CaCdAl8O14 (C2, monoclinic) was studied in mBEEF, where its cell volume equals 594.4 Å³ and its number of atoms in the cell equals 48.
Zn3SSeTe (Imm2, orthorhombic) was studied in Stillinger-Weber (force field), where its cell volume V (Z = 2) equals 286.1 Å³.
Within GFN1-xTB (tight binding), VWMo2Se8 (Imm2) (remark: doubtful: it relaxed to a cell whose proportions differ from the given one's by over 8%) is found to have a unit cell volume (24 atoms) of 447.6 Å³.
Zr5Ru (Cmmm, orthorhombic) was studied in SG4, where its volume of the conventional unit cell (Z = 2) equals 246.5 Å³.
Sr6SnPbNF (F-43m, cubic) was studied in DFT (PBEsol), where its conventional cell volume (40 atoms) equals 1110 Å³.
TiCr2 (Fd-3m, cubic) was studied in DFT (PBEsol), where its volume of the conventional unit cell (24 atoms) equals 311.5 Å³ and its volume per atom equals 12.98 Å³.
Within HISS, Ti3Ga (Pm-3m, cubic) is found to have a unit cell volume of 64.19 Å³, a number of formula units Z of 1 and a volume per atom of 16.05 Å³.
Within r²SCAN+U, CoPa2O6 (I41/acd, tetragonal) is found to have a volume of the unit cell (72 atoms) of 890.6 Å³.
Within DFT (PBEsol), CsHI2 (I4/mcm, tetragonal) is found to have a unit cell volume of 649.1 Å³ and a number of atoms in the cell of 16.
ordered BaCuP0.5Sb0.5 (Amm2, orthorhombic) was studied in DFT (PBEsol), where its volume of the unit cell equals 306.5 Å³, its number of atoms in the cell equals 12 and its volume per atom equals 25.54 Å³.
Ag2MgCl6 (P21/c) was studied in r²SCAN+rVV10, where its unit cell volume (18 atoms) equals 414.4 Å³.
Within OFR2, Ti2TaNbC4 (P2/m, monoclinic) is found to have a volume of the unit cell of 84.96 Å³ and a number of formula units Z of 1.
MgIn2GeO6 (P-6m2, hexagonal) was studied in DFT (LDA), where its cell volume V (Z = 1) equals 115.1 Å³.
In2Te (P-3m1, trigonal) was studied in DFT (PBEsol), where its cell volume V equals 88.91 Å³ and its number of formula units Z equals 1.
HgW2Se2S2 (R-3m, rhombohedral) was studied in DFT (r2SCAN), where its unit-cell volume (hexagonal axes, 21 atoms) equals 452.3 Å³ and its volume per atom equals 21.54 Å³.
Ca2ZnNSb (P4/mmm, tetragonal) was studied in DFT (PBEsol), where its unit-cell volume (Z = 1) equals 97.88 Å³.
TiVW (P4/nmm, tetragonal) was studied in PET-OMAD-S (machine-learned potential), where its cell volume equals 89.58 Å³ and its number of atoms in the cell equals 6.
Within DFT (r2SCAN), GaP2O6F (C2/c) is found to have a cell volume V of 510.8 Å³ and a number of atoms in the cell of 40.
Within DFT (r2SCAN), PdBi (C2/m, monoclinic) is found to have a volume of the conventional unit cell (16 atoms) of 358.1 Å³ and a volume per atom of 22.38 Å³.
Within GFN1-xTB (tight binding), ordered Sn0.0625Ge0.0625Si0.875 (P-42m, tetragonal) is found to have a unit cell volume (16 atoms) of 361.7 Å³.
V3Mo3Sn2 (R32, rhombohedral) was studied in LAK, where its unit cell volume (hexagonal axes, 24 atoms) equals 392.5 Å³ and its volume per atom equals 16.35 Å³.
Cr5CoIr6 (Immm, orthorhombic) was studied in DFT (r2SCAN), where its cell volume V equals 321.6 Å³ and its number of atoms in the cell equals 24.
Within DFT (PBE), Y3InN (Pm-3m, cubic) is found to have a unit cell volume (Z = 1) of 112.0 Å³.
Within DFT (r2SCAN), MgCd3Se4 (P-43m) is found to have a volume of the conventional unit cell of 225.4 Å³ and a number of atoms in the cell of 8.
Within DFT (r2SCAN), DyPdGa (Pnma, orthorhombic) is found to have a unit cell volume (Z = 4) of 232.7 Å³.
Within PET-OMat-S+D3(BJ) (machine-learned potential), Ga3TeSe2 (C2/m, monoclinic) is found to have a volume of the conventional unit cell (Z = 4) of 633.9 Å³.
Ba2PtAl (R3m) was studied in DFT (PBEsol), where its unit-cell volume (hexagonal axes) equals 438.7 Å³ and its number of atoms in the cell equals 12.
zinc-blende ZnSe (F-43m) was studied in SCAN, where its unit cell volume (Z = 4) equals 180.1 Å³.
TlSbSe2 (Fd-3m) was studied in DFT (r2SCAN), where its unit cell volume (Z = 16) equals 1825 Å³.
Within MACE-MPA-0 (machine-learned potential), CuAlSnTe4 (I-4, tetragonal) is found to have a volume of the unit cell of 450.9 Å³, a number of formula units Z of 2 and a volume per atom of 32.21 Å³.
Within PBE0, half-Heusler HfPdSn is found to have a volume of the unit cell (Z = 4) of 252.2 Å³ and a volume per atom of 21.02 Å³.
Within DFT (r2SCAN), Ce2NpTaN6 (P21/c, monoclinic) is found to have a unit-cell volume of 270.0 Å³ and a number of formula units Z of 2.